| compound | symmetry | functional | result |
|---|---|---|---|
| orthorhombic zirconium ruthenium phosphide | - | DFT-r2SCAN | Bader partial charge averaged over Zr sites 1.62 e; Bader partial charge averaged over Ru sites -0.57 e; Bader partial charge averaged over P sites -1.05 e |
| SrGdAgS3 | C2/m | DFT-r2SCAN | Bader partial charge averaged over Ag sites 0.36 e; Bader partial charge averaged over Sr sites 1.55 e; Bader partial charge averaged over Gd sites 1.93 e; Bader partial charge averaged over S sites -1.28 e |
| rubidium cerium rhodium sulfide RbCeRhS3 | P2_1/m, monoclinic | r2SCAN+rVV10 | Bader partial charge averaged over Rb sites 0.82 e; Bader partial charge averaged over Ce sites 1.89 e; Bader partial charge averaged over Rh sites 0.21 e; Bader partial charge averaged over S sites -0.97 e |
| Fe-Co compound FeCo | Amm2, orthorhombic | DFT-r2SCAN | Bader partial charge averaged over Fe sites 0.17 e; Bader partial charge averaged over Co sites -0.17 e |
| Ba-La-Ir compound BaLa8Ir5 | C2/m, monoclinic | DFT-r2SCAN | Bader partial charge averaged over Ba sites 0.41 e; Bader partial charge averaged over La sites 1.14 e; Bader partial charge averaged over Ir sites -1.90 e |
| Sc-Zn-Al compound ScZn11Al | C2/m, monoclinic | DFT-r2SCAN | Bader partial charge averaged over Sc sites 1.51 e; Bader partial charge averaged over Zn sites -0.23 e; Bader partial charge averaged over Al sites 1.07 e |
| barium gallium bismuth arsenide Ba2GaBiAs | P2_1/m, monoclinic | r2SCAN+rVV10 | Bader partial charge averaged over Ba sites 1.28 e; Bader partial charge averaged over Ga sites -0.13 e; Bader partial charge averaged over Bi sites -0.99 e; Bader partial charge averaged over As sites -1.44 e |
| Ag3In4 | P-3 | DFT-r2SCAN | Bader partial charge averaged over Ag sites -0.36 e; Bader partial charge averaged over In sites 0.27 e |
| Ni2Cu | P-3m1 | DFT-r2SCAN | Bader partial charge averaged over Ni sites -0.01 e; Bader partial charge averaged over Cu sites 0.02 e |
| C17H20O | Cc, monoclinic | r2SCAN+rVV10 | Bader partial charge averaged over C sites 0.04 e; Bader partial charge averaged over H sites 0.02 e; Bader partial charge averaged over O sites -1.15 e |
| Ta3TeBr7 | Cm | r2SCAN+rVV10 | Bader partial charge averaged over Ta sites 1.46 e; Bader partial charge averaged over Te sites -0.46 e; Bader partial charge averaged over Br sites -0.56 e |
| Sr-Y compound SrY5 | Amm2, orthorhombic | DFT-r2SCAN | Bader partial charge averaged over Sr sites 0.92 e; Bader partial charge averaged over Y sites -0.18 e |